{"formula": "InGaN2", "sg": "P-4m2", "xc": "PET-OMAD-S (machine-learned potential)", "lowest Γ-point phonon frequency excluding acoustic modes (imaginary reported as negative) [cm^-1]": 140.2, "directionally averaged linear coefficient of thermal expansion (CTE) at room temperature [ppm/°C]": 4.469, "macroscopic Grüneisen parameter at room temperature": 0.866, "C_p at room temperature [J/(mol K)]": 75.84, "S(298.15 K) [J/(mol K)]": 80.52}